First-principles data

When V$_{Sc}$ in Sc$_{2}$S$_{3}$ (C2/m) (defect at 2d (0, 0.5, 0.5), synthesis conditions under which it forms most readily) is calculated with r²SCAN with HSE06 band edges, the defect formation energy ΔH$_{D}$,q (q = +1, E$_{F}$ = E$_{V}$) is 2.03 eV, the defect formation energy ΔH$_{D}$,q (q = 0, E$_{F}$ = E$_{V}$) is 2.96 eV, the defect formation energy ΔH$_{D}$,q (q = -1, E$_{F}$ = E$_{V}$) is 3.39 eV and the defect formation energy ΔH$_{D}$,q (q = -3, E$_{F}$ = E$_{V}$) is 4.80 eV.
We ran r²SCAN+rVV10 with HSE06 band edges on S$_{i}$ in Janus SnSeS (P3m1) (under the most favorable growth conditions for the defect) (remark: further charges may be stable) and found that its defect formation energy ΔH$_{D}$,q (q = +2, E$_{F}$ = E$_{V}$) is -0.19 eV, its defect formation energy ΔH$_{D}$,q (q = +1, E$_{F}$ = E$_{V}$) is 0.55 eV and its defect formation energy ΔH$_{D}$,q (q = 0, E$_{F}$ = E$_{V}$) is 0.96 eV.
We ran r²SCAN with HSE06 band edges on interstitial H in SrCuAs (P63/mmc) (in the growth that favours it most) and found that its defect formation energy ΔH$_{D}$,q (q = 0, E$_{F}$ = E$_{V}$) is 0.81 eV and its defect formation energy ΔH$_{D}$,q (q = -1, E$_{F}$ = E$_{V}$) is 0.82 eV.
When V$_{O}$ in CsOH·3H$_{2}$O (P2$_{1}$/c) (site 4e, (x, y, z) = (0.3, 0.53, 0.11), μ limit with the lowest defect E$_{form}$) is calculated with r²SCAN+rVV10 with HSE06 band edges (remark: further charges may be stable), the defect formation energy ΔH$_{D}$,q (q = +2, E$_{F}$ = E$_{V}$) is -5.57 eV and the defect formation energy ΔH$_{D}$,q (q = 0, E$_{F}$ = E$_{V}$) is 2.25 eV.